Calculated properties

KInSnCl6 (P312)
functional: DFT-HSE06
calculated VBM–CBM gap: 3.64 eV